Simulation summary

PtPdCa4 (No. 15) | r2SCAN | ρλ along the worst axis: 50.2 ×10⁻¹⁶ Ω m²
Zn5Co6Zr (No. 65) | r2SCAN | ρλ along the worst axis: 25.9 ×10⁻¹⁶ Ω m²
Ni5Ge (No. 12) | r2SCAN | ρλ along the worst axis: 10.4 ×10⁻¹⁶ Ω m² | degree of transport spin polarisation: 54 %
CuPt2Pd2 (No. 166) | r2SCAN | ρλ along the worst axis: 9.59 ×10⁻¹⁶ Ω m²
In7MgSr2 (No. 115) | r2SCAN | ρλ along the worst axis: 66.6 ×10⁻¹⁶ Ω m²
CoFe6Ge (No. 123) | r2SCAN | ρλ along the worst axis: 11.1 ×10⁻¹⁶ Ω m² | degree of transport spin polarisation: 76 %
Al3Ga4Mo2 (No. 12) | r2SCAN | ρλ along the worst axis: 27.7 ×10⁻¹⁶ Ω m²
Mn4Na3Te6 (No. 12) | r²SCAN+rVV10 | ρλ along the worst axis: 748 ×10⁻¹⁶ Ω m²